With DFT-PBEsol, we obtain for ScGaGe (Cmcm) a Debye temperature Θ_D from the average sound velocity of 336.0 K. With DFT-r2SCAN, we obtain for GdRh3Si2 (P6/mmm) an electric field gradient (EFG) V_zz at silicon nuclei of -3.88 ×10²¹ V/m² and an EFG asymmetry parameter η at the Si site of 0.00. With DFT-r2SCAN, we obtain for Ga2At3 (I41/amd) a lowest zone-center optical phonon frequency (negative if imaginary) of -46.65 1/cm. With r2SCAN+rVV10, we obtain for Tl2PdI2Cl2 (Pmm2) a ⟨V_Bader⟩(Tl) of 31.0 Å3, a ⟨V_Bader⟩(Pd) of 22.9 Å3, a ⟨V_Bader⟩(I) of 42.1 Å3 and a ⟨V_Bader⟩(Cl) of 29.2 Å3. Calculations on ScCo3Ge2 (C2/m) with DFT-r2SCAN yield a Fermi-level DOS projected onto Sc 3d orbitals (per eV per Sc atom) of 0.38, a Fermi-level DOS projected onto Co 3d orbitals (per eV per Co atom) of 0.52, a Fermi-level DOS projected onto Ge 4s orbitals (per eV per Ge atom) of 0.019 and a Fermi-level DOS projected onto Ge 4p orbitals (per eV per Ge atom) of 0.19. Calculations on TiFePd2 (P4/mmm) with DFT-r2SCAN yield an E_f of -0.4 eV per atom. With r2SCAN+D3(BJ), we obtain for Ge3SeS5 (R3) a conduction-band effective mass of 0.35 m_e. Calculations on MnPtCoAl (F-43m) with DFT-PBEsol yield a lowest zone-center optical phonon frequency (negative if imaginary) of 184.1 1/cm.